Crystal & Symmetry & Functional & Logarithmic volume derivative of the magnetic moment & Bulk modulus B [GPa] \\
\hline
GaMnMoN & P-3m1 & r2SCAN & 1.32 & 160 \\
SrTi2Bi2O & P4/mmm & r2SCAN & 1.89 & 65.6 \\